Simulation summary

compound	symmetry	case	theory	remark	result	experimental value
amorphous 87HfO<sub>2</sub>–13ZrO<sub>2</sub> (mol%)	-	-	r²SCAN with HSE06's shift	a learned potential made the glass	calculated Tauc gap energy E<sub>T</sub> 5.291 eV; refractive index n at λ = 633 nm 2.108	-
AlGe<sub>3</sub>O<sub>8</sub>	Cmmm, No. 65	-	r²SCAN+rVV10	-	current spin polarization P (majority minus minority) 0.00 %; rms Fermi velocity 1.98 10⁵ m/s; lowest Drude plasma frequency in any crystal direction 1.37 eV; resistivity–MFP product 31.4 10⁻¹⁶ Ω m²; product of bulk resistivity and mean free path along the most favourable axis 25.7 10⁻¹⁶ Ω m²; resistivity–mean free path product along the least favorable axis 55.4 10⁻¹⁶ Ω m²	-
BaRh<sub>2</sub>Sn	Pmmn, No. 59	-	r²SCAN	-	ρλ along the worst axis 87.1 ×10⁻¹⁶ Ω m²	-
NpOI	P4/nmm, No. 129	-	r²SCAN+rVV10	-	m<sub>e</sub>* in the ab plane 6.2 mₑ	-
SrV<sub>3</sub>O<sub>7</sub>	Pmmn, No. 59	point defect Cl<sub>O</sub> (2-fold site), 3.57% Cl substitution	r²SCAN+rVV10	doubtful: it relaxed to a cell whose proportions differ from the given one's by over 8%	calculated largest eigenvalue gap in the neighborhood of the Fermi level 1.049 eV; calculated E<sub>LUMO</sub> − E<sub>HOMO</sub> 1.049 eV	-
BiAsSeTe2	R-3m	-	SCAN+rVV10	-	calculated E<sub>g</sub> (direct) 0.282 eV	-
hexagonal TaSi<sub>2</sub>	-	(20-21) facet	r²SCAN+rVV10	-	electron work function 4.5 eV	TaSi2 (P6222): work function = 4.71 eV (298 K)
AuSO4	Pbca	-	r²SCAN+rVV10	-	bulk elastic modulus 25 GPa	-
SnGe<sub>2</sub>O<sub>6</sub>	Ima2, No. 46	-	MACE-MPA-0 (machine-learned potential)	-	minimum optical phonon frequency ω<sub>min</sub> at the Γ point (imaginary modes negative) -62.16 cm-1	-
RbCoSe2	I-4m2	-	PBEsol	-	volume 24 Å3/atom	-
LiGaAl2As2Se2	P-4m2	-	r²SCAN+rVV10	-	magnetic moment per atom 0.0 μB per atom	-
amorphous Ge<sub>22</sub>In<sub>17</sub>Te<sub>61</sub>	-	-	r²SCAN+rVV10	a learned potential made the glass; this method failed its lab check; its conductivities tend to be low	κ<sub>AF</sub> at 300 K 0.143 W/mK; thermal diffusivity κ/(ρc) at 300 K 0.119 mm²/s	-